First-principles data

- RhCoRu2Ni2 in Cm: DFT-PBEsol (remark: doubtful: it relaxed to a cell whose proportions differ from the given one's by over 8%) unit-cell volume (Z = 4) 287.8 Å³
- N2H2S3Cl4 in C2, No. 5: r2SCAN+D4 unit-cell volume (Z = 2) 488.2 Å³